Calculated properties

When Ni6AuZn5 (P2/m, monoclinic) is calculated with DFT (r2SCAN), the DOS at the Fermi level is 0.34 per eV per atom.
When Fe4CoRh (C2/m) is calculated with DFT (r2SCAN), the magnetization M is 2.41 μ_B/atom.
When Ca3MnN3 (C2/m) is calculated with DFT (r2SCAN), the mass per unit volume is 2.80 g/cc, the energy relative to competing phases is 339 meV atom⁻¹ and the E_coh per atom is 4.11 eV/atom.
We ran DFT (r2SCAN) on Ti8TaW11N20 (Pm, monoclinic) and found that its mass per unit volume is 12.03 g/cc, its E_coh per atom is 6.81 eV/atom and its electronic DOS g(E_F) is 0.16 per eV per atom.
When Zr on Bi's site in orthorhombic Bi2Se3 (Pnma) (site 4c at 0.01 0.25 0.17, in the growth that favours it most) is calculated with r2SCAN+rVV10 with HSE06 band edges, the defect formation energy at the valence band maximum (q = +1) is -0.46 eV and the defect formation energy at the valence band maximum (q = 0) is 1.07 eV.
When Sc2TiS4 (C2/m, monoclinic) is calculated with DFT (r2SCAN), the V/N is 19.8 Å^3/atom.
When Sc2NiIr3 (R-3m, rhombohedral) is calculated with DFT (r2SCAN), the free-carrier plasma frequency is 3.85 eV, the square root of the mean-square Fermi velocity is 3.48 ×10⁵ m/s, the bulk resistivity × electron mean free path is 12.2 ×10⁻¹⁶ Ω m², the minimum plasma frequency is 3.83 eV, the highest plasma frequency ω_p in any direction is 3.88 eV and the ρ × λ (best axis) is 12.0 ×10⁻¹⁶ Ω m².
We ran DFT (r2SCAN) on Li2CdSiSe2STe (Cm, monoclinic) (+1.6% biaxial strain in the (001) plane) and found that its V/N is 24.8 Å^3/atom.
We ran r2SCAN+rVV10 with HSE06 band edges on the rutile ruthenium dioxide (100)/cubic zinc sulfide (110) interface (remark: this method failed a lab check: a barrier's change between two metals on one substrate) and found that its n-type Schottky barrier height is 2.22 eV and its p-type Schottky barrier height is 1.19 eV.
We ran DFT (r2SCAN) on Cm2Ge2O7 (P1, triclinic) and found that its convex hull distance ΔE_hull is 0.0 meV atom⁻¹, its E_coh per atom is 5.88 eV/atom, its mass per unit volume is 8.38 g/cc, its total magnetic moment is 0.00 μB per formula unit and its heat of formation with spin-orbit effects included is -2.663 eV/atom.
We ran r2SCAN+rVV10 on Sr2TeI2 (P-3m1, trigonal) and found that its rms displacement of Sr along c at 298 K is 0.157 Å, its rms displacement of Sr perpendicular to c at 298 K is 0.131 Å, its rms displacement of Te along c at 298 K is 0.140 Å, its rms displacement of Te perpendicular to c at 298 K is 0.122 Å, its rms displacement of I along c at 298 K is 0.144 Å and its rms displacement of I perpendicular to c at 298 K is 0.156 Å.
When BaLa2MgRu (P4/mmm, tetragonal) is calculated with DFT (r2SCAN), the worst-axis ρ_0λ is 28.0 ×10⁻¹⁶ Ω m².
When BaTiIrO6 (P312, trigonal) (at 300 K) is calculated with DFT (r2SCAN), the median phonon MFP for thermal transport is 17 nm, the v_median of heat-carrying phonons is 2.5 km s⁻¹ and the median τ_ph (heat carriers) is 7.4 ps.
When β-erbium pyrosilicate is calculated with DFT (r2SCAN), the O rms displacement from equilibrium along a, ⟨u_a²⟩^(1/2), at 298 K is 0.081 Å, the rms displacement of O along the b axis at 298 K is 0.095 Å and the rms displacement of O along c at 298 K is 0.087 Å.
When Na2Cu4S3 (C2/m, monoclinic) is calculated with DFT (r2SCAN), the band gap pressure coefficient is 14.2 meV/GPa, the theoretical volume deformation potential of the band gap a_V is -0.77 eV, the theoretical direct band gap deformation potential ∂E_g,dir/∂ln V is -0.77 eV and the bulk modulus under hydrostatic loading is 54.4 GPa.
We ran DFT-LDA on MgRuAs (P-62m, hexagonal) and found that its density of states within about 0.2 eV of the Fermi energy is 0.417 states/eV per atom.